Simulation summary

Q: What does r2SCAN+U give for the (100) surface of FeF3 [Pm-3m] (ending in half a plane of F over FeF2)?
A: The filled surface states above valence top is 1.22 eV, the empty surface states below conduction bottom is 0.16 eV and the tensile surface stress averaged over directions is 0.5 N/m.

Q: What does r²SCAN give for the (100) RbLi6B2O6F surface [#62] (terminated by Li4O2 over F)?
A: The filled surface states above valence top is 0.27 eV and the tensile surface stress averaged over directions is 0.0 N/m.

Q: What does r²SCAN give for the (010) surface of Sr3P14 [P21/c] (ending in half a plane of SrP2 over P)?
A: The filled surface states above valence top is 0.19 eV and the tensile surface stress averaged over directions is -0.1 N/m.

Task: estimate the r²SCAN result for the (01-12) surface plane of scandia (Sc2O3) [#167] (terminated by O over Sc).
Answer: filled surface states above valence top 0.38 eV and tensile surface stress averaged over directions -0.3 N/m